Simulation summary

[PBEsol] Zn₄BeSe₂Te₃ in Cm, under 2 GPa pressure: lowest optical phonon at the zone centre (negative if imaginary) = 44.46 cm⁻¹
[PBEsol] AlIn3P4 in P-43m: lowest optical phonon at the zone centre (negative if imaginary) = 64.02 cm⁻¹, birefringence (extraordinary less ordinary index) = 0.000
[PBEsol] potassium calcium bromide in Cmcm, -0.75% (001) biaxial strain: lowest optical phonon at the zone centre (negative if imaginary) = 39.28 cm⁻¹
[PBEsol] BiIn₂Pt₄Ti₄Sb in I4̄, uniaxial strain ∥ [110]: +3%: lowest optical phonon at the zone centre (negative if imaginary) = 69.65 cm⁻¹
[r2SCAN] AgMgRbTe₂ in I4̄m2: lowest optical phonon at the zone centre (negative if imaginary) = 44.73 cm⁻¹, mean electronic relative permittivity = 5.391, long-wavelength refractive index (mean over directions) = 2.322
[PBEsol] CoGaGe in P4/nmm: lowest optical phonon at the zone centre (negative if imaginary) = 111.7 cm⁻¹
[PET-OMat-S (machine-learned potential)] WC-type niobium mononitride, uniaxial strain ∥ [112̄0]: -2%: lowest optical phonon at the zone centre (negative if imaginary) = 520.5 cm⁻¹
[PET-MAD-S 1.6+D3(BJ) (machine-learned potential)] Ga₅InP₃Sb₃ in P3m1, under 3 GPa pressure: lowest optical phonon at the zone centre (negative if imaginary) = 24.50 cm⁻¹
[PBEsol] NbMoCN in R3m: lowest optical phonon at the zone centre (negative if imaginary) = 162.9 cm⁻¹
[PET-OMAD-S (machine-learned potential)] SnMg₆O₈ in Fm3̄m: lowest optical phonon at the zone centre (negative if imaginary) = 178.7 cm⁻¹, mean lattice thermal conductivity at 300 K = 11.10 W/(m K), mean lattice thermal conductivity at 300 K with a single isotope of each element = 11.41 W/(m K)
[SevenNet-0 (machine-learned potential)] GaZr₄O₂S in P6̄m2: lowest optical phonon at the zone centre (negative if imaginary) = 38.58 cm⁻¹
[PET-OMat-S (machine-learned potential)] Sr₄GeTe₅ in I4/mmm: lowest optical phonon at the zone centre (negative if imaginary) = -124.0 cm⁻¹
[PBEsol] strontium hexafluoroplumbate in R3̄, with the lattice vectors of SrSnF₆: lowest optical phonon at the zone centre (negative if imaginary) = 47.92 cm⁻¹
[PET-OMat-S (machine-learned potential)] Ru₂BaSiP in I4mm: lowest optical phonon at the zone centre (negative if imaginary) = 85.23 cm⁻¹
[PBEsol] CdMg3O4 in R-3m: lowest optical phonon at the zone centre (negative if imaginary) = 107.4 cm⁻¹, mean electronic relative permittivity = 3.970, long-wavelength refractive index (mean over directions) = 1.992, birefringence (extraordinary less ordinary index) = 0.008
[PBEsol] GeSiC₂ in R3m: lowest optical phonon at the zone centre (negative if imaginary) = 163.5 cm⁻¹, mean lattice thermal conductivity at 300 K = 178.3 W/(m K), lattice thermal conductivity along the c axis at 300 K = 128.2 W/(m K), mean lattice thermal conductivity at 300 K with a single isotope of each element = 229.3 W/(m K)